- Mg₃PtAg₂ in P-3m1, compare: mixture: PBEsol against the same mixture relaxed again PBEsol decomposition energy ΔE_decomp (compound minus competing-phase mixture) 4 meV per atom